| Crystal | Space group | Method | Highest mode slope [cm-1/GPa] | Highest mode Gruneisen parameter | Least Gruneisen parameter of modes from 50 cm-1 | Bulk modulus [GPa] |
|---|---|---|---|---|---|---|
| BaPtAs2 | Cmcm, #63 | r2SCAN | 4.3 | 1.73 | 0.8 | 79 |